Simulation summary

When Zr2Ni2Cu (C2/c) is calculated with EAM (force field), the unit-cell volume (Z = 4) is 294.5 Å³.
When Lu₃CuGeS₇ (P6₃) is calculated with r2SCAN, the unit-cell volume is 476.9 Å³ and the number of atoms in the cell is 24.
When CaZr5C3 (P-1) is calculated with r2SCAN, the unit-cell volume is 1426 Å³ and the number of atoms in the cell is 72.
When Mg₂ScMoO₆ (C2/m) is calculated with PBEsol, the unit-cell volume is 218.6 Å³, the number of atoms in the cell is 20 and the volume per atom is 10.93 Å³.
When SrAg₂GaSn (I4mm) is calculated with HSE06, the unit-cell volume (Z = 2) is 240.4 Å³.
When Mg₂ZnSe₂S (Cc) is calculated with r2SCAN, the unit-cell volume (24 atoms) is 570.7 Å³.
When BaGa2Si2O8 (P21/c) is calculated with r2SCAN, the unit-cell volume is 771.7 Å³ and the number of formula units Z is 4.
We ran HSE06 on Tl₂PbTiO₄ (Pmn2₁) and found that its unit-cell volume is 333.3 Å³ and its number of atoms in the cell is 16.
We ran r2SCAN on half-Heusler NbRuSb (F-43m) and found that its unit-cell volume (12 atoms) is 233.9 Å³ and its volume per atom is 19.49 Å³.
When Co3AgC (Pm-3m) is calculated with LDA, the unit-cell volume (Z = 1) is 51.94 Å³ and the volume per atom is 10.39 Å³.
We ran PBE on In3ScO6 (R3) and found that its unit-cell volume (hexagonal axes, Z = 3) is 388.7 Å³.
When RbHf₃NbN₅ (R3m) is calculated with r2SCAN, the unit-cell volume (hexagonal axes, Z = 3) is 388.8 Å³.
We ran r2SCAN on YTaCo₂ (P4/mmm) and found that its unit-cell volume (4 atoms) is 66.80 Å³.
When Co5Al7 (Amm2) is calculated with MACE-MPA-0 (machine-learned potential), the unit-cell volume is 307.1 Å³ and the number of atoms in the cell is 24.
When Ba₃Ti₂SnO₉ (P-3m1) is calculated with r2SCAN, the unit-cell volume (Z = 1) is 197.7 Å³ and the volume per atom is 13.18 Å³.
When tetragonal Mo5Si3 (I4/mcm) is calculated with vdW-DF3-opt2, the unit-cell volume (Z = 4) is 456.3 Å³ and the volume per atom is 14.26 Å³.
We ran MACE-MPA-0 (machine-learned potential) on La₂Co₂O₅ (Pbam) (remark: doubtful: it relaxed to a cell whose proportions differ from the given one's by over 8%) and found that its unit-cell volume is 237.9 Å³ and its number of formula units Z is 2.
When Ga₃AlN₄ (Cm) is calculated with HSE06, the unit-cell volume (16 atoms) is 177.9 Å³.
When Cs₃Fe₂Cl₉ (P-3m1) is calculated with r2SCAN+U+rVV10, the unit-cell volume (14 atoms) is 385.0 Å³.
When Cu₃VO₆ (P-1) is calculated with HSE06, the unit-cell volume is 246.2 Å³ and the number of atoms in the cell is 20.
When ZrHgS₂ (R-3m) is calculated with r2SCAN+rVV10, the unit-cell volume (hexagonal axes, Z = 3) is 296.9 Å³.
When Zn2PtBr8 (C2/m) is calculated with r2SCAN+rVV10, the unit-cell volume (22 atoms) is 629.6 Å³.
We ran r2SCAN on rock-salt InAs (Fm-3m) and found that its unit-cell volume is 183.4 Å³ and its number of formula units Z is 4.
We ran rVV10 on C₆H₂B₂Cl₂Se₄ (P-1) and found that its unit-cell volume is 298.6 Å³, its number of atoms in the cell is 16 and its volume per atom is 18.66 Å³.